First-principles data

1. GaIn2Ir2NiTi3 [Amm2, orthorhombic]: r2SCAN volume-normalised absorption cross-section of a small spherical particle in water over 400–700 nm 10 μm²/μm³, volume-normalised absorption cross-section of a small spherical particle in water over 700–1350 nm 2.6 μm²/μm³
2. SrCaSi [Pnma], interstitial Si: r2SCAN with HSE06 band edges unpaired electron count at charge +2 0.00, unpaired electron count at charge +1 1, unpaired electron count at charge 0 0.00, unpaired electron count at charge -1 1